Task: estimate the r2SCAN result for Mg3Ga [P6_3/mmc].
Answer: unit-cell volume (8 atoms) 160.2 Å³

Q: What does PBEsol give for Sr2LaLuF10 [C2]?
A: The unit-cell volume is 391.5 Å³, the number of atoms in the cell is 28 and the volume per atom is 13.98 Å³.

Task: estimate the HSE06 result for ordered Zr0.5Ti1.5Ta3Si4 [P1].
Answer: unit-cell volume (18 atoms) 283.1 Å³

Q: What does revTPSS give for Sb2B3N5 [I-4m2]?
A: The unit-cell volume (20 atoms) is 186.4 Å³.